Formula, Symmetry, Method, Theoretical energy gap [eV]
SbTeCl, P6₃mc, HSE06, 1.47